Computed values

[DFT (r2SCAN)] langasite-type Ba₃Ga₂Ge₄O₁₄: static k value = 10